Computed values

FeNi15Sb4 [P21/m] / DFT-r2SCAN / theoretical density: 9.67 g/cm3 / signed distance to the hull of all other phases (positive above): 49 meV/atom / atomization energy per atom: 4.31 eV atom⁻¹ / N(EF): 0.71 per eV per atom
Pt3C [R-3m] / DFT-r2SCAN / theoretical density: 18.69 g/cm3 / signed distance to the hull of all other phases (positive above): 174 meV/atom / atomization energy per atom: 5.99 eV atom⁻¹ / N(EF): 0.48 per eV per atom
a-Al0.56Si0.44O1.72 / r²SCAN+rVV10 (remark: a learned potential made the glass) / mass per unit volume: 2.72 g/cm3
a-Al0.72Hf0.12Zr0.09Y0.07O1.605 / r²SCAN+rVV10 (remark: a learned potential made the glass) / mass per unit volume: 4.56 g/cm3
SbAl2NAs2 [Imm2] / DFT-r2SCAN / theoretical density: 4.607 g/cm3 / mean nearest-neighbour (NN) spacing: 2.256 Å / cell parameter a: 3.621 Å / cell length b: 4.148 Å / unit-cell edge length c: 16.30 Å / mean distance between the Al site and its first-shell neighbors: 2.289 Å
Ta6CN2 [P312] / r²SCAN+rVV10 / theoretical density: 15.58 g/cm3 / signed distance to the hull of all other phases (positive above): -8 meV/atom / atomization energy per atom: 8.45 eV atom⁻¹ / N(EF): 0.28 per eV per atom
NbCr7 [I4/mmm] / DFT-r2SCAN / theoretical density: 7.789 g/cm3 / mean nearest-neighbour (NN) spacing: 2.490 Å / cell parameter a: 4.092 Å / unit-cell edge length c: 11.63 Å / mean Nb-site bond distance (CN = 8): 2.544 Å
Nb2ON2F [Cmmm] / DFT-PBEsol / theoretical density: 5.86 g/cm3 / signed distance to the hull of all other phases (positive above): 38 meV/atom / N(EF): 0.17 per eV per atom
Sn3Ge5 [I-42m] / DFT-PBEsol / theoretical density: 6.901 g/cm3 / mean nearest-neighbour (NN) spacing: 2.717 Å / cell parameter a: 7.583 Å / average distance between Sn and its 6 nearest neighbours: 2.892 Å / average distance between Ge and its 6 nearest neighbours: 2.845 Å
Ti4CdC3 [P63/mmc] / DFT-r2SCAN / theoretical density: 5.62 g/cm3 / signed distance to the hull of all other phases (positive above): 8 meV/atom / atomization energy per atom: 6.17 eV atom⁻¹ / N(EF): 0.26 per eV per atom
TlSmS2 [R-3m] / r²SCAN+rVV10 / theoretical density: 6.48 g/cm3 / signed distance to the hull of all other phases (positive above): -17 meV/atom
a-Ge0.34Sb0.31Te0.35 / r²SCAN+rVV10 (remark: a learned potential made the glass) / mass per unit volume: 5.68 g/cm3
CsAcSe2 [P63/mmc] / DFT-r2SCAN / theoretical density: 5.522 g/cm3 / mean nearest-neighbour (NN) spacing: 3.280 Å / cell parameter a: 4.621 Å / unit-cell edge length c: 16.84 Å / mean Se-site bond distance (CN = 3): 3.143 Å
NaTi2N3 [Cmc21] / DFT-r2SCAN / theoretical density: 3.31 g/cm3 / signed distance to the hull of all other phases (positive above): 79 meV/atom / atomization energy per atom: 5.56 eV atom⁻¹
InGa3Se6 [P-3m1] / r²SCAN+rVV10 / theoretical density: 5.59 g/cm3 / signed distance to the hull of all other phases (positive above): 168 meV/atom / atomization energy per atom: 3.32 eV atom⁻¹ / N(EF): 0.37 per eV per atom
K2SeBr6 [Fm-3m] / r²SCAN+rVV10 / theoretical density: 3.81 g/cm3 / signed distance to the hull of all other phases (positive above): 8 meV/atom / atomization energy per atom: 2.50 eV atom⁻¹
Co3Al2B2 [Cmmm] / DFT-r2SCAN / theoretical density: 6.20 g/cm3 / signed distance to the hull of all other phases (positive above): 46 meV/atom / atomization energy per atom: 5.16 eV atom⁻¹ / N(EF): 0.29 per eV per atom
rhenium ditelluride (ReTe2) [P-3m1] / rev-vdW-DF2 / theoretical density: 9.654 g/cm3 / mean nearest-neighbour (NN) spacing: 2.712 Å / cell parameter a: 3.769 Å / unit-cell edge length c: 6.171 Å / minimum distance from Re to any other atom: 2.712 Å; vs measured: ReTe2 (orthorhombic, Pbca): density 9.712 g/cm³ (X-ray density)
ZrTi2S3Se3 [P3m1] / r²SCAN+D3(BJ) / theoretical density: 4.418 g/cm3 / mean nearest-neighbour (NN) spacing: 2.510 Å / cell parameter a: 3.567 Å / unit-cell edge length c: 17.74 Å / mean Ti-site bond distance (CN = 6): 2.504 Å
Fe2Pd7 [P-62m] / DFT-r2SCAN / theoretical density: 10.86 g/cm3 / mean nearest-neighbour (NN) spacing: 2.628 Å / cell parameter a: 7.455 Å / unit-cell edge length c: 2.721 Å / mean distance between the Pd site and its first-shell neighbors: 2.762 Å
Ti2MoSi [Ama2] / DFT-r2SCAN / theoretical density: 6.08 g/cm3 / signed distance to the hull of all other phases (positive above): 94 meV/atom / atomization energy per atom: 5.40 eV atom⁻¹ / N(EF): 0.96 per eV per atom
La4Se3SAt4 [Cm] / r²SCAN+D3(BJ) / theoretical density: 6.011 g/cm3 / mean nearest-neighbour (NN) spacing: 3.089 Å / cell parameter a: 22.74 Å / cell length b: 4.847 Å / unit-cell edge length c: 8.408 Å / cell angle beta (conventional cell): 97.06 degrees
NbNiB3 [Cmcm] / DFT-r2SCAN / theoretical density: 6.93 g/cm3 / signed distance to the hull of all other phases (positive above): 41 meV/atom / atomization energy per atom: 6.47 eV atom⁻¹ / N(EF): 0.45 per eV per atom
silver bismuth sulfide (AgBiS2) [Pnma] / r²SCAN+rVV10 / theoretical density: 6.44 g/cm3 / signed distance to the hull of all other phases (positive above): 38 meV/atom / atomization energy per atom: 3.26 eV atom⁻¹; vs measured: AgBiS2 (matildite, P-3m1): density 6.9 g/cm³